First-principles data

Q: What does r2SCAN+rVV10 give for La₂Se₃ (space group R3̄m)?
A: The unit cell volume (hexagonal axes) is 494.9 Å³ and the number of formula units Z is 3.

Task: estimate the PET-MAD-S 1.6 (machine-learned potential) result for AgAu (space group P4/nmm).
Answer: unit cell volume 71.36 Å³, number of atoms in the cell 4 and volume per atom 17.84 Å³

Q: What does rev-vdW-DF2 give for BiMnO₃ (space group P4mm)?
A: The unit cell volume is 63.39 Å³ and the number of atoms in the cell is 5.

Q: What does CHGNet 0.3.0 (machine-learned potential) give for NiCrO4 (space group Cmcm) (remark: doubtful: the cell may not be fully relaxed)?
A: The unit cell volume is 290.8 Å³ and the number of formula units Z is 4.

Q: What does DFT-r2SCAN give for CClGdN₂ (space group P2₁/m)?
A: The unit cell volume (Z = 2) is 146.0 Å³.

Task: estimate the DFT-PBEsol result for AuCuHf₂Si₄ (space group P4̄m2).
Answer: unit cell volume (Z = 1) 124.4 Å³

Task: estimate the RPBE result for Al₂LaLuO₆ (space group Fm3̄m).
Answer: unit cell volume (40 atoms) 436.9 Å³

Q: What does DFT-r2SCAN give for Ba4Au2Sn21 (space group Fmm2)?
A: The unit cell volume is 3579 Å³ and the number of atoms in the cell is 108.

Q: What does DFT-r2SCAN give for BaHOBr (space group P63mc)?
A: The unit cell volume is 189.6 Å³, the number of atoms in the cell is 8 and the volume per atom is 23.70 Å³.

Q: What does r2SCAN+rVV10 give for In₂S₄Zn (space group P2₁)?
A: The unit cell volume is 343.1 Å³ and the number of formula units Z is 2.

Task: estimate the DFT-r2SCAN result for MgS₆Sc₅ (space group C2/m).
Answer: unit cell volume (Z = 2) 423.8 Å³

Q: What does revTPSS give for α-ClIn?
A: The unit cell volume is 1795 Å³ and the number of atoms in the cell is 64.

Task: estimate the DFT-PBEsol result for Na4Li4HfZrO8 (space group P-1).
Answer: unit cell volume 215.1 Å³, number of atoms in the cell 18 and volume per atom 11.95 Å³

Q: What does vdW-DF2 give for Cu₂GeSe₄Zn (space group I4̄)?
A: The unit cell volume is 400.2 Å³ and the number of formula units Z is 2.

Q: What does r2SCAN+U+rVV10 give for CuSO₄·5H₂O (space group P1̄)?
A: The unit cell volume (Z = 2) is 346.9 Å³.

Q: What does PET-OMat-S (machine-learned potential) give for Sn2Pb3Ge5 (space group I-4m2)?
A: The unit cell volume is 641.7 Å³ and the number of atoms in the cell is 20.